First-principles data

With PBEsol, we obtain for NbSi (Cmmm) a unit cell volume (4 atoms) of 61.73 Å³. Calculations on Sc4GeN2S (P-6m2) with r²SCAN yield a unit cell volume (8 atoms) of 119.0 Å³. Calculations on KHgBr3 (Pm-3m) with PET-MAD-S 1.6 (machine-learned potential) yield a unit cell volume of 170.4 Å³, a number of formula units Z of 1 and a volume per atom of 34.08 Å³. With HSE12s, we obtain for Ta2NbAsP2 (Amm2) a unit cell volume of 193.4 Å³ and a number of atoms in the cell of 12. Calculations on FeSb2O4 (P42/mbc) with BLYP yield a unit cell volume (Z = 4) of 483.0 Å³. With vdW-DF3-opt2, we obtain for stannous selenide (P63mc) a unit cell volume (Z = 4) of 231.7 Å³. Calculations on La2MgTiO6 (P21/c) with r²SCAN yield a unit cell volume (20 atoms) of 243.8 Å³. With PET-OMAD-S (machine-learned potential), we obtain for PbSiC2 (P63mc) a unit cell volume (8 atoms) of 112.0 Å³ and a volume per atom of 14.00 Å³. With PBEsol, we obtain for TaRuCoGa (P-42m) a unit cell volume of 218.0 Å³ and a number of atoms in the cell of 16. With r2SCAN+rVV10, we obtain for BaAgPS4 (I-4) a unit cell volume (Z = 2) of 393.1 Å³. With PBE, we obtain for YAl4BN6 (P3m1) a unit cell volume (Z = 1) of 132.4 Å³. Calculations on Sc4Zn3Ga (R-3m) with r²SCAN yield a unit cell volume (hexagonal axes) of 443.8 Å³ and a number of formula units Z of 3. With rigid-ion Morse (force field), we obtain for Sn3GeO8 (Immm) a unit cell volume of 271.4 Å³ and a number of formula units Z of 2. With r²SCAN, we obtain for Pr4GaSe3 (R-3m) a unit cell volume (hexagonal axes, Z = 3) of 671.3 Å³. With PBEsol, we obtain for cesium dibromoiodate(I) (R-3m) a unit cell volume (hexagonal axes, Z = 3) of 463.0 Å³. With PBEsol+D3, we obtain for CsLiTeBr6 (P312) a unit cell volume of 327.0 Å³ and a number of formula units Z of 1. Calculations on Ba2LuBiO6 (R-3) with PBEsol yield a unit cell volume (hexagonal axes) of 458.6 Å³, a number of formula units Z of 3 and a volume per atom of 15.29 Å³. With r²SCAN, we obtain for SrMg2Sb2 (P-3m1) a unit cell volume (Z = 1) of 152.1 Å³. Calculations on Pd3Au (Cmmm) with PBEsol yield a unit cell volume (8 atoms) of 121.2 Å³ and a volume per atom of 15.15 Å³. Calculations on Nb5Se4 (I4/m) with r²SCAN yield a unit cell volume of 341.1 Å³ and a number of formula units Z of 2. Calculations on Mg2SnSiP4 (I-4) with r2SCAN+rVV10 yield a unit cell volume of 363.6 Å³ and a number of formula units Z of 2. Calculations on Ca2Pt3Rh (R-3m) with HSE06 yield a unit cell volume (hexagonal axes, 18 atoms) of 330.0 Å³. Calculations on CuAu-ordered Ga0.5Al0.5As (P-4m2) with r2SCAN+rVV10 yield a unit cell volume of 90.44 Å³ and a number of atoms in the cell of 4. With SCAN+rVV10, we obtain for AuSe2 (P63/mmc) a unit cell volume (Z = 2) of 141.9 Å³ and a volume per atom of 23.65 Å³.